Computed values

crystal	symmetry	theory	result
ZrS	P4/nmm	r²SCAN-L	unit cell volume (4 atoms) 72.05 Å³
AuSI	P-1	HSE06+D3(BJ)	unit cell volume (Z = 2) 159.6 Å³; volume per atom 26.60 Å³
CeAu2Cd	Fm-3m	DFT (PBEsol)	unit cell volume (Z = 4) 339.6 Å³
ordered AlAs0.5P0.5	P-4m2	PET-MAD-S 1.6+D3(BJ) (machine-learned potential)	unit cell volume (8 atoms) 171.0 Å³
TlIn3H4Se4	P1	rVV10	unit cell volume 302.6 Å³; number of atoms in the cell 12
Mg4Te2I3Br	Cm	PBEsol+D3	unit cell volume 575.5 Å³; number of formula units Z 2
InScN2	P3m1	r2SCAN meta-GGA	unit cell volume 60.05 Å³; number of formula units Z 1
ordered Ga0.5Al0.5S	I4/mcm	MACE-MPA-0 (machine-learned potential)	unit cell volume 336.9 Å³; number of atoms in the cell 16
Au2AgSn	P-6m2	DFT-LDA	unit cell volume (Z = 1) 81.56 Å³; volume per atom 20.39 Å³
MoMn3Pd12	P4/mmm	PET-OMat-S (machine-learned potential)	unit cell volume 241.6 Å³; number of formula units Z 1
SnSiO4	P2	DFT (PBE)	unit cell volume 264.2 Å³; number of formula units Z 3
Co21Sn2B6	Fm-3m	r2SCAN meta-GGA	unit cell volume (Z = 4) 1162 Å³
Mn3MoO6	R3	HSE06 hybrid DFT	unit cell volume (hexagonal axes) 342.9 Å³; number of formula units Z 3; volume per atom 11.43 Å³
GaAl3Sb4	P-4m2	DFT-LDA	unit cell volume 228.4 Å³; number of formula units Z 1
bcc Co	-	DFT (PBE)	unit cell volume 22.20 Å³; number of atoms in the cell 2
ZnGeO3	Amm2	rigid-ion Morse (force field)	unit cell volume 139.8 Å³; number of formula units Z 2; volume per atom 13.98 Å³